[r²SCAN] AgPdPt2O6 (#65): absorption cross section per unit volume of a small sphere in water from 400 to 700 nm = 10 μm²/μm³, absorption cross section per unit volume of a small sphere in water from 700 to 1350 nm = 2.2 μm²/μm³
[r²SCAN] LaCu3Zn2 (P6/mmm): absorption cross section per unit volume of a small sphere in water from 400 to 700 nm = 25 μm²/μm³, absorption cross section per unit volume of a small sphere in water from 700 to 1350 nm = 3.0 μm²/μm³
[r²SCAN] Pd3P (Pnma): absorption cross section per unit volume of a small sphere in water from 400 to 700 nm = 20 μm²/μm³, absorption cross section per unit volume of a small sphere in water from 700 to 1350 nm = 5.3 μm²/μm³
[r²SCAN] AuGaSn (#216): absorption cross section per unit volume of a small sphere in water from 400 to 700 nm = 12 μm²/μm³, absorption cross section per unit volume of a small sphere in water from 700 to 1350 nm = 3.7 μm²/μm³
[r²SCAN] MgAu2Al (Fm-3m): absorption cross section per unit volume of a small sphere in water from 400 to 700 nm = 7.9 μm²/μm³, absorption cross section per unit volume of a small sphere in water from 700 to 1350 nm = 3.1 μm²/μm³